| Formula | Symmetry | Theory | Result |
|---|---|---|---|
| Mg14CdZnO16 | Pmmm | r2SCAN | unit cell volume 308.2 Å³; number of formula units Z 1 |
| Ni2GaGe | P21 | r2SCAN | unit cell volume (Z = 2) 99.04 Å³ |
| OPb2S | #26 | r²SCAN+rVV10 | unit cell volume 191.9 Å³; number of formula units Z 2 |
| Cu2IrAg | P4/mmm | HSE03 | unit cell volume 54.69 Å³; number of formula units Z 1; volume per atom 13.67 Å³ |